Simulation summary

With rMS-RPBEl, we obtain for InAlTe3 (space group Cc) a unit-cell volume (Z = 4) of 735.5 Å³ and a volume per atom of 36.77 Å³.

With TM, we obtain for CoCu7 (space group Fm-3m) (remark: not the ground state) a unit-cell volume of 360.7 Å³, a number of formula units Z of 4 and a volume per atom of 11.27 Å³.

Calculations on Nb2VMn3 (space group P4/mmm) with PBEsol yield a unit-cell volume of 78.50 Å³ and a number of formula units Z of 1.

Calculations on YIn2AlN4 (space group I-4) with PBEsol yield a unit-cell volume (Z = 2) of 233.2 Å³ and a volume per atom of 14.58 Å³.

Calculations on BiAs (space group R3) with r2SCAN+D4 yield a unit-cell volume (hexagonal axes, 168 atoms) of 5141 Å³.

Calculations on Co8Al3Si5 (space group P1) with r²SCAN yield a unit-cell volume (16 atoms) of 177.6 Å³.

With r2SCAN+rVV10, we obtain for BaGeAs2 (space group C2/c) a unit-cell volume of 1803 Å³ and a number of atoms in the cell of 64.

Calculations on TaNb4C5 (space group I4/m) with r²SCAN yield a unit-cell volume of 224.4 Å³, a number of formula units Z of 2 and a volume per atom of 11.22 Å³.

With HISS, we obtain for CaAuP (space group Amm2) a unit-cell volume (6 atoms) of 126.2 Å³.

With LDA, we obtain for benitoite-type BaSnSi3O9 a unit-cell volume (Z = 2) of 379.1 Å³.

With PBEsol, we obtain for Ni3O4 (space group Fd-3m) a unit-cell volume (56 atoms) of 515.3 Å³.

With r²SCAN, we obtain for V3InC2 (space group P63/mmc) a unit-cell volume of 141.1 Å³ and a number of formula units Z of 2.